Simulation summary

[r²SCAN-L] PbCd2SnSe4 in Fmmm (remark: doubtful: it includes the strain energy of another functional's geometry): energy per atom referenced to the Pmmm atomic arrangement = -25.12 meV per atom